When Mo3Ag (Pm-3n, cubic) is calculated with r2SCAN, the formation enthalpy is 0.43 eV atom⁻¹.
We ran r2SCAN on the (11-20) facet of dibarium nitride (R-3m, rhombohedral) (film thickness 7.8 Å) and found that its nearest-neighbor distance averaged over all atoms is 2.512 Å, its height difference between the highest and lowest nuclei in the film is 6.440 Å and its min. internuclear distance is 2.500 Å.
When BaSr2Hf2O7 (I4/mmm, tetragonal) is calculated with PBE, the V/N is 15.3 Å³/atom.
We ran HSE06 on Ca3Al2Te2O12 (P1, triclinic) and found that its calculated E_g^dir is 4.21 eV.